DFT results

* Sc2Hf3C4N [R3m]: PBEsol cell volume V (hexagonal axes) 362.7 Å³, number of formula units Z 3
* Li2AgIn [F-43m]: PBEsol cell volume V (Z = 4) 272.4 Å³
* CuAu-ordered Ga2SbAs [P-4m2]: LDA cell volume V (4 atoms) 99.74 Å³
* cubic ScNi5 [F-43m]: r2SCAN-L cell volume V 294.1 Å³, number of atoms in the cell 24
* Ti2Re2S7Te [Pm]: HSE06+D3(BJ) cell volume V (12 atoms) 211.2 Å³
* tetragonal Hf2Mo3N5 [I4/mmm]: PBE cell volume V 217.4 Å³, number of formula units Z 2
* KLi3PbO4 [P-1]: r2SCAN+rVV10 cell volume V 218.0 Å³, number of atoms in the cell 18
* orthorhombic NbMoCu3Al3 [Pmm2]: PET-OMAD-S (machine-learned potential) cell volume V 113.2 Å³, number of atoms in the cell 8